According to r2SCAN meta-GGA, Mg4Zr5 in P6_3mc, hexagonal has a net moment of 0.0 μB/atom.